Calculated properties

With SevenNet-l3i5+D3(BJ) (machine-learned potential), we obtain for rhombohedral S [R-3] (remark: doubtful: it relaxed to a cell whose proportions differ from the given one's by over 8%) a unit cell volume (hexagonal axes) of 397.5 Å³ and a number of atoms in the cell of 18.

Calculations on InAlSe3 [Cc] with DFT-PBEsol yield a unit cell volume (Z = 4) of 533.6 Å³.

Calculations on monoclinic CoLa$_{2}$As$_{4}$ [Pm] with DFT-r2SCAN yield a unit cell volume of 163.0 Å³ and a number of atoms in the cell of 7.

Calculations on monoclinic NiY$_{2}$Si [P2$_{1}$/m] with DFT-r2SCAN yield a unit cell volume (Z = 2) of 171.5 Å³.

Calculations on monoclinic CoPd$_{2}$PtSi$_{4}$ [Pm] with SevenNet-0 (machine-learned potential) yield a unit cell volume of 115.6 Å³ and a number of formula units Z of 1.

Calculations on Sr5Pb3F [I4/mcm] with DFT-r2SCAN yield a unit cell volume of 1217 Å³ and a number of formula units Z of 4.

With AM05, we obtain for Ca4La2AlInO2 [I4/mmm] a unit cell volume of 467.1 Å³, a number of atoms in the cell of 20 and a volume per atom of 23.35 Å³.

With MACE-MPA-0 (machine-learned potential), we obtain for NaAs [P4/mmm] a unit cell volume of 41.40 Å³ and a number of atoms in the cell of 2.

With PET-MAD-S 1.6 (machine-learned potential), we obtain for rhombohedral Ga$_{2}$RuCa [R-3m] a unit cell volume (hexagonal axes, 12 atoms) of 241.0 Å³ and a volume per atom of 20.08 Å³.

With DFT-PBEsol, we obtain for orthorhombic Sn$_{2}$Pb$_{8}$SeS$_{5}$Te$_{4}$ [Amm2] a unit cell volume of 1156 Å³ and a number of formula units Z of 2.

With r2SCAN+rVV10, we obtain for monoclinic LiBr·2H$_{2}$O [P2$_{1}$/c] a unit cell volume (Z = 4) of 341.1 Å³.

Calculations on rhombohedral Ba$_{2}$RbO$_{6}$At [R-3] with HISS+SOC yield a unit cell volume (hexagonal axes, 30 atoms) of 546.6 Å³.

With r2SCAN+rVV10, we obtain for KAsF6 [P-1] a unit cell volume of 1037 Å³ and a number of atoms in the cell of 64.

Calculations on trigonal BiInCl$_{6}$ [P312] with vdW-DF yield a unit cell volume of 240.3 Å³, a number of atoms in the cell of 8 and a volume per atom of 30.04 Å³.

Calculations on orthorhombic Rh$_{5}$W$_{2}$Mo [Amm2] with MACE-MPA-0 (machine-learned potential) yield a unit cell volume (Z = 2) of 233.8 Å³.

Calculations on cubic Na$_{3}$B$_{7}$O$_{12}$ [I-43d] with DFT-r2SCAN yield a unit cell volume (Z = 4) of 836.9 Å³.